Computed values

Within r²SCAN+rVV10, trigonal SrCa$_2$I$_6$ in P-31m (temperature: 300) is found to have a four-phonon (4ph) share of scattering among the phonons responsible for heat transport at 300 K from the Peierls–Boltzmann equation in r2SCAN of 22 % and a MFP below which phonons contribute 50% of κ$_{lat}$ at 300 K (r²SCAN, BTE) of 3.6 nm. Within r²SCAN, trigonal LiYbAlF$_6$ in P-31c is found to have a four-phonon (4ph) share of scattering among the phonons responsible for heat transport at 300 K from the Peierls–Boltzmann equation in r2SCAN of 10 %. tetragonal ScTaO$_4$ in I-4m2 (temperature: 300) was studied in r²SCAN, where its four-phonon (4ph) share of scattering among the phonons responsible for heat transport at 300 K from the Peierls–Boltzmann equation in r2SCAN equals 10 % and its MFP below which phonons contribute 50% of κ$_{lat}$ at 300 K (r²SCAN, BTE) equals 32.0 nm. trigonal Cu$_2$CoAlO$_4$ in P-3m1 (temperature: 300, grain: 20) was studied in r²SCAN, where its four-phonon (4ph) share of scattering among the phonons responsible for heat transport at 300 K from the Peierls–Boltzmann equation in r2SCAN equals 8 % and its MFP below which phonons contribute 50% of κ$_{lat}$ at 300 K (r²SCAN, BTE) equals 99.5 nm.